Computed values

crystal  space group  system  functional  remark  result  experiment
(001)-oriented RhGa4 surface  P-42_1c  6.5 Å film  PBEsol+DMFT  -  γ 9.065 mJ/(mol K²)  -
HfTi2N  Cmmm  -  r²SCAN  -  ΔE_hull 0.0 meV/atom; E_coh 6.25 eV per atom; DOS(EF) 0.39 per eV per atom; bare electronic specific heat coefficient γ 3.64 mJ/(mol K²); calculated density 8.07 g/cm³; formation energy with SOC -1.117 eV per atom  -
Ga3AsSb2  P3m1  -  PET-OMAD-S (machine-learned potential)  -  S_298.15 223.02 J/(mol K)  -
Ni3PdGa3Al  R3  -  r²SCAN  -  ΔE_hull 41 meV/atom; E_coh 4.26 eV per atom; DOS(EF) 0.30 per eV per atom; bare electronic specific heat coefficient γ 5.60 mJ/(mol K²); calculated density 8.39 g/cm³  -
LiNi  R-3m  -  PBEsol+DMFT  -  γ 11.428 mJ/(mol K²)  -
Y2Pd4Ga3  Cmce  -  r²SCAN  -  ΔE_hull 0.0 meV/atom; E_coh 4.57 eV per atom; DOS(EF) 0.49 per eV per atom; bare electronic specific heat coefficient γ 10.35 mJ/(mol K²); calculated density 8.42 g/cm³  -
TaTiSe4  P2/m  -  PBEsol+DMFT  -  γ 6.678 mJ/(mol K²)  -
BaMgPt2O6  P-31m  -  r²SCAN, harmonic, at constant volume  -  CV(298 K) from r2SCAN harmonic phonons 186 J/(mol K)  -
Mg6AgSn5  Cmmm  -  r²SCAN  -  ΔE_hull 141 meV/atom; E_coh 2.51 eV per atom; DOS(EF) 0.33 per eV per atom; bare electronic specific heat coefficient γ 9.4 mJ/(mol K²); calculated density 5.13 g/cm³; formation energy with SOC -0.060 eV per atom  -
CsCr(CO3)2  R-3  -  r²SCAN+U  -  vibrational entropy S_vib at T = 50 K 21 J/(mol K); vibrational entropy S_vib at T = 100 K 56 J/(mol K); vibrational entropy S_vib at T = 200 K 123 J/(mol K); vibrational entropy S_vib at T = 298 K 179 J/(mol K); vibrational entropy S_vib at T = 600 K 305 J/(mol K); vibrational entropy S_vib at T = 1000 K 417 J/(mol K)  -
Y8Ge3AsTe4  R-3m  -  r²SCAN+rVV10  -  ΔE_hull 0.0 meV/atom; E_coh 5.29 eV per atom; DOS(EF) 0.17 per eV per atom; bare electronic specific heat coefficient γ 6.2 mJ/(mol K²); calculated density 5.77 g/cm³; formation energy with SOC -1.531 eV per atom  -
ordered CaPtAs0.5P0.5  Pmc2_1  -  r²SCAN  -  ΔE_hull 0.0 meV/atom; E_coh 4.88 eV per atom; DOS(EF) 0.08 per eV per atom; bare electronic specific heat coefficient γ 0.54 mJ/(mol K²); calculated density 7.76 g/cm³; formation energy with SOC -1.233 eV per atom  -
Y2Al  Pnma  -  r²SCAN  -  ΔE_hull 0.0 meV/atom; E_coh 4.28 eV per atom; DOS(EF) 0.78 per eV per atom; bare electronic specific heat coefficient γ 5.55 mJ/(mol K²); calculated density 4.24 g/cm³  density 4.344 g/cm³ (X-ray density)
Ba3NiON2  P4/mmm  -  r²SCAN  -  constant-volume heat capacity (Cv, 50 K) 58.8 J/(mol K); constant-volume heat capacity (Cv, 100 K) 107.8 J/(mol K); constant-volume heat capacity (Cv, 200 K) 142.8 J/(mol K); constant-volume heat capacity (Cv, 298 K) 156.1 J/(mol K); constant-volume heat capacity (Cv, 600 K) 168.7 J/(mol K); constant-volume heat capacity (Cv, 1000 K) 172.2 J/(mol K)  -
Hg-1223 (Hg-1223) (Ba2Ca2Cu3HgO8)  -  -  r²SCAN  -  vibrational entropy S_vib at T = 50 K 40 J/(mol K); vibrational entropy S_vib at T = 100 K 125 J/(mol K); vibrational entropy S_vib at T = 200 K 290 J/(mol K); vibrational entropy S_vib at T = 298 K 416 J/(mol K); vibrational entropy S_vib at T = 600 K 670 J/(mol K); vibrational entropy S_vib at T = 1000 K 869 J/(mol K)  -
MnRh2IrO8  Cmmm  -  r²SCAN+U  -  ΔE_hull 20 meV/atom; DOS(EF) 0.33 per eV per atom; bare electronic specific heat coefficient γ 9.4 mJ/(mol K²); calculated density 7.89 g/cm³; formation energy with SOC -1.258 eV per atom  -
Cu3ZnGe  P-1  -  r²SCAN  -  ΔE_hull 84 meV/atom; E_coh 3.38 eV per atom; DOS(EF) 0.24 per eV per atom; bare electronic specific heat coefficient γ 2.75 mJ/(mol K²); calculated density 8.18 g/cm³  -
Ta3W  Cmcm  -  r²SCAN  -  ΔE_hull 19 meV/atom; E_coh 8.00 eV per atom; DOS(EF) 0.89 per eV per atom; bare electronic specific heat coefficient γ 8.44 mJ/(mol K²); calculated density 17.33 g/cm³; formation energy with SOC -0.042 eV per atom  -
Ru3Co2  I4/mmm  -1.2% uniaxial strain along [001]  PBEsol+DMFT  -  γ 30.500 mJ/(mol K²)  -
Ni2Pd3Pt  C2/m  -  r²SCAN  -  ΔE_hull 19 meV/atom; E_coh 4.59 eV per atom; DOS(EF) 0.77 per eV per atom; bare electronic specific heat coefficient γ 10.86 mJ/(mol K²); calculated density 12.69 g/cm³; formation energy with SOC -0.036 eV per atom  -
Sr2Zn5Ga3  P4mm  -  r²SCAN, quasi-harmonic to first order, at constant pressure, with the electrons' part, if any  -  constant-pressure heat capacity Cp at 300 K computed with the r2SCAN functional 251 J/(mol K)  -
Hf5MnCo4  P4/mmm  -  PBEsol+DMFT  -  γ 45.48 mJ/(mol K²)  -
FeNi2S4  C2/m  on the lattice of FeV2S4  PBEsol+DMFT  -  γ 22.491 mJ/(mol K²)  -
TiPt4  P4/mmm  -  r²SCAN  -  ΔE_hull 3 meV/atom; E_coh 6.24 eV per atom; DOS(EF) 0.45 per eV per atom; bare electronic specific heat coefficient γ 5.35 mJ/(mol K²); calculated density 18.2 g/cm³; formation energy with SOC -0.740 eV per atom  -
Ce5C6Br3  C2/m  -  r²SCAN  -  E_coh 5.95 eV per atom; DOS(EF) 0.47 per eV per atom; bare electronic specific heat coefficient γ 15.5 mJ/(mol K²); calculated density 5.59 g/cm³  -
Hf6ZnGa  P4/mmm  -  r²SCAN  -  ΔE_hull 84 meV/atom; E_coh 5.48 eV per atom; DOS(EF) 0.86 per eV per atom; bare electronic specific heat coefficient γ 16.16 mJ/(mol K²); calculated density 12.69 g/cm³; formation energy with SOC -0.161 eV per atom  -
La2Zn3  Fdd2  -  r²SCAN  -  ΔE_hull 67 meV/atom; E_coh 2.76 eV per atom; DOS(EF) 0.99 per eV per atom; bare electronic specific heat coefficient γ 11.60 mJ/(mol K²); calculated density 6.62 g/cm³  -
(110)-oriented PtNi5 surface  P4/mmm  3.6 Å film  PBEsol+DMFT  -  γ 253.68 mJ/(mol K²)  -
a-Ta–Hf–O (24.6 at.% Ta, 4.7 at.% Hf and 70.8 at.% O)  -  -  r²SCAN+rVV10  a learned potential made the glass  vibrational entropy at 300 K 2.45 k_B per atom; zero-point energy (ZPE) 71.3 meV/atom  -
ordered Hf0.5Zr0.5Mn2  F-43m  -  PBEsol+DMFT  -  γ 26.721 mJ/(mol K²)  -
BBO (BaB2O4)  R-3c  -  r²SCAN  -  constant-volume heat capacity (Cv, 50 K) 28.7 J/(mol K); constant-volume heat capacity (Cv, 100 K) 56.0 J/(mol K); constant-volume heat capacity (Cv, 200 K) 85.4 J/(mol K); constant-volume heat capacity (Cv, 298 K) 106.4 J/(mol K); constant-volume heat capacity (Cv, 600 K) 143.5 J/(mol K); constant-volume heat capacity (Cv, 1000 K) 161.0 J/(mol K)  BaB2O4 (β, R3c): heat capacity 109 J/(mol K) (single crystal, 298 K)
Hf2ZrNi4As4  Pm  -  r²SCAN  -  ΔE_hull 21 meV/atom; E_coh 5.22 eV per atom; DOS(EF) 0.16 per eV per atom; bare electronic specific heat coefficient γ 4.1 mJ/(mol K²); calculated density 9.33 g/cm³; formation energy with SOC -0.806 eV per atom  -